Compound  Space group  Functional  Result
FeCo  Fd-3m, cubic  r²SCAN  per-atom electron population of the occupied Fe(3d) states 6.8; occupied Fe 3d band centre relative to E_F -2.89 eV; per-atom electron population of the occupied Co(3d) states 7.7; occupied Co 3d band centre relative to E_F -3.21 eV
YInSnCl6  P312, trigonal  r²SCAN+rVV10  per-atom electron population of the occupied Sn(5p) states 1.3; per-atom electron population of the occupied Cl(3p) states 5.4; occupied Cl 3p band centre relative to the VBM -2.97 eV
RbIn3Cr2O8(OH)6  R-3m, rhombohedral  r²SCAN  per-atom electron population of the occupied Cr(3d) states 3.9; occupied Cr 3d band centre relative to the VBM -3.57 eV; per-atom electron population of the occupied O(2p) states 4.8; occupied O 2p band centre relative to the VBM -2.19 eV; per-atom electron population of the occupied H(1s) states 0.3; occupied H 1s band centre relative to the VBM -5.21 eV
RbNi2Te3  P-3m1, trigonal  r²SCAN+rVV10  per-atom electron population of the occupied Rb(4p) states 6.0; occupied Rb 4p band centre relative to the VBM -11.92 eV; per-atom electron population of the occupied Ni(3d) states 8.9; occupied Ni 3d band centre relative to the VBM -1.77 eV; per-atom electron population of the occupied Te(5s) states 1.8; occupied Te 5s band centre relative to the VBM -11.51 eV
C11H15NO2  P21, monoclinic  r²SCAN+rVV10  per-atom electron population of the occupied C(2p) states 2.8; occupied C 2p band centre relative to the VBM -5.43 eV; per-atom electron population of the occupied H(1s) states 0.6; occupied H 1s band centre relative to the VBM -6.10 eV; per-atom electron population of the occupied O(2p) states 4.7; occupied O 2p band centre relative to the VBM -4.84 eV
MnV2SbO8  Cmmm, orthorhombic  r²SCAN+U  per-atom electron population of the occupied Mn(3d) states 4.9; occupied Mn 3d band centre relative to the VBM -4.25 eV; per-atom electron population of the occupied V(3d) states 2.9; occupied V 3d band centre relative to the VBM -3.51 eV; per-atom electron population of the occupied Sb(5s) states 0.6; occupied Sb 5s band centre relative to the VBM -9.48 eV
Ca2LaMg2In2  R-3m, rhombohedral  r²SCAN  per-atom electron population of the occupied La(5d) states 2.4; occupied La 5d band centre relative to E_F -1.57 eV; per-atom electron population of the occupied La(4f) states 0.1; occupied La 4f band centre relative to E_F -0.99 eV; per-atom electron population of the occupied In(5s) states 1.5; occupied In 5s band centre relative to E_F -5.60 eV
Hf2TiNi4As4  Pm, monoclinic  r²SCAN  per-atom electron population of the occupied Hf(5d) states 3.2; occupied Hf 5d band centre relative to E_F -3.42 eV; per-atom electron population of the occupied Ti(3d) states 3.0; occupied Ti 3d band centre relative to E_F -2.33 eV; per-atom electron population of the occupied Ni(3d) states 8.9; occupied Ni 3d band centre relative to E_F -2.36 eV